DFT results

PdPS (Pbcn) by r2SCAN+D3(BJ) → conventional cell volume (24 atoms) 431.7 Å³
MgCd2HgSe4 (P3m1) by DFT-PBEsol → unit-cell volume 223.4 Å³, number of formula units Z 1, volume per atom 27.93 Å³
Er2UCo2 (C2/c) by DFT-r2SCAN → unit-cell volume 403.8 Å³, number of atoms in the cell 20
tetragonal Ca2CoNi3P4 (calcium cobalt nickel phosphide) (P-4m2, tetragonal) by DFT-HSE06 (remark: doubtful) → unit-cell volume (10 atoms) 144.8 Å³
Sr2BiI (R-3m) by DFT-r2SCAN → unit-cell volume (hexagonal axes) 496.4 Å³, number of atoms in the cell 12
rhombohedral Co-Au-Sn compound Co3AuSn6 (R-3m, rhombohedral) by DFT-HSE06 → conventional cell volume (hexagonal axes, Z = 3) 573.1 Å³, volume per atom 19.10 Å³
hexagonal HfTa2Ti3N6 (hafnium tantalum titanium nitride) (P-6m2, hexagonal) by r2SCAN+SOC → unit cell volume 122.5 Å³, number of formula units Z 1
tetragonal W-Mn-Zn compound WMn3Zn4 (P4/mmm, tetragonal) by DFT-PBEsol → unit cell volume 106.2 Å³, number of atoms in the cell 8
monoclinic SnTl2F2Cl4 (C2/m, monoclinic) by rev-vdW-DF2 → cell volume (Z = 2) 447.3 Å³
monoclinic SnZnO2 (tin zinc oxide) (P2_1/m, monoclinic) by DFT (LDA) → volume of the unit cell (Z = 2) 115.0 Å³
tetragonal InGeSbTe4 (I-4m2, tetragonal) by DFT-PBE → conventional cell volume 453.5 Å³, number of formula units Z 2
tetragonal Li-Rh-Al compound Li2Rh3Al5 (I4/m, tetragonal) by DFT-PBEsol → cell volume 532.4 Å³, number of atoms in the cell 40